C3Nb2Zr (space group P-3m1, No. 164) | r2SCAN meta-GGA | Ep,mid/Ep,max of the three principal plasma energies 1 | flat-surface solar absorptance 45 % | luminous transmittance in daylight (10 nm film) 50 % | −ε′/ε″ (633 nm) 0.03 | reflectance R at λ = 633 nm 39 % | ΔR between polarizations at 633 nm 1 points
Bi6In2Sr5 (space group Pbam, No. 55) | r2SCAN+rVV10 | Ep,mid/Ep,max of the three principal plasma energies 0.97 | flat-surface solar absorptance 61 % | luminous transmittance in daylight (10 nm film) 30 % | −ε′/ε″ (1550 nm) 0.00 | reflectance R at λ = 1550 nm 30 % | ΔR between polarizations at 1550 nm 8 points
Au2Sc2Sn (space group P4/mbm, No. 127) | r2SCAN meta-GGA | Ep,mid/Ep,max of the three principal plasma energies 0.45 | flat-surface solar absorptance 38 % | luminous transmittance in daylight (10 nm film) 18 % | −ε′/ε″ (633 nm) 0.00 | reflectance R at λ = 633 nm 60 % | ΔR between polarizations at 633 nm 2 points
Hf3Ge (space group P42/n) | r2SCAN meta-GGA | Ep,mid/Ep,max of the three principal plasma energies 0.51 | flat-surface solar absorptance 46 % | luminous transmittance in daylight (10 nm film) 27 % | −ε′/ε″ (633 nm) 0.00 | reflectance R at λ = 633 nm 52 % | ΔR between polarizations at 633 nm 1 points